Calculated properties

* In3PuBr6 [P21/c]: r2SCAN+U sizes of spin moments (with spin-orbit coupling, Pu) 4.64 μB, net spin moment (with spin-orbit coupling) 4.85 μB per formula unit
* CaIrO6Rb2 [Fm-3m]: r2SCAN sizes of spin moments (with spin-orbit coupling, Ir) 0.28 μB, net spin moment (with spin-orbit coupling) 0.80 μB per formula unit
* TiV2Pt9 [P4/mmm]: r2SCAN sizes of spin moments (with spin-orbit coupling, V) 1.73 μB, net spin moment (with spin-orbit coupling) 3.06 μB per formula unit
* Cs2CuCmCl6 [Fm-3m]: r2SCAN+rVV10 sizes of spin moments (with spin-orbit coupling, Cm) 6.46 μB
* InMnO6Tl2 [P1]: r2SCAN sizes of spin moments (with spin-orbit coupling, Mn) 3.22 μB
* Cl6InLiU [P-31c]: r2SCAN+U sizes of spin moments (with spin-orbit coupling, U) 1.78 μB, net spin moment (with spin-orbit coupling) 1.90 μB per formula unit
* Se8TlV5 [Cm]: r2SCAN sizes of spin moments (with spin-orbit coupling, V) 1.85 μB, net spin moment (with spin-orbit coupling) 10.00 μB per formula unit
* CoNi6Pt5 [Immm]: r2SCAN sizes of spin moments (with spin-orbit coupling, Co) 2.14 μB, sizes of spin moments (with spin-orbit coupling, Ni) 0.91 μB, sizes of spin moments (with spin-orbit coupling, Pt) 0.35 μB, net spin moment (with spin-orbit coupling) 8.80 μB per formula unit
* Rh2Pt8Sn [C2/m]: r2SCAN sizes of spin moments (with spin-orbit coupling, Rh) 0.60 μB, sizes of spin moments (with spin-orbit coupling, Pt) 0.14 μB, net spin moment (with spin-orbit coupling) 2.22 μB per formula unit
* CuF6Os [P-31c]: r2SCAN sizes of spin moments (with spin-orbit coupling, Cu) 0.45 μB, sizes of spin moments (with spin-orbit coupling, Os) 1.17 μB, net spin moment (with spin-orbit coupling) 2.90 μB per formula unit
* Cl8Na2NpSr [P2/m]: r2SCAN+rVV10 sizes of spin moments (with spin-orbit coupling, Np) 2.72 μB, net spin moment (with spin-orbit coupling) 2.87 μB per formula unit
* I7Na3Np [Cm]: r2SCAN+rVV10 sizes of spin moments (with spin-orbit coupling, Np) 3.01 μB
* AlNpO3 [R-3c]: r2SCAN+U sizes of spin moments (with spin-orbit coupling, Np) 3.43 μB
* TlUH2Cl8 [P-1]: r2SCAN+rVV10 sizes of spin moments (with spin-orbit coupling, U) 1.00 μB, net spin moment (with spin-orbit coupling) 0.93 μB per formula unit
* CoCuSn4 [C2/c]: r2SCAN sizes of spin moments (with spin-orbit coupling, Co) 0.61 μB
* CoPt3V [C2/c]: r2SCAN sizes of spin moments (with spin-orbit coupling, V) 1.11 μB, sizes of spin moments (with spin-orbit coupling, Co) 2.10 μB